Calculated properties

At the DFT-r2SCAN level, the (010) surface of orthorhombic Tc5Si3 (Pbam, orthorhombic) shows a surface energy σ of 1.94 J/m². At the DFT-r2SCAN level, the (10-10) surface of hexagonal FeMoN2 (P63/mmc, hexagonal) (N termination above FeMo) shows a surface energy σ of 2.42 J/m². According to r²SCAN+rVV10, the (110) surface of tetragonal CdSiBi2 (I-42d, tetragonal) has a surface energy σ of 0.48 J/m². At the DFT-r2SCAN level, the (10-11) surface of hexagonal TiP (P63/mmc, hexagonal) shows a surface energy σ of 1.61 J/m².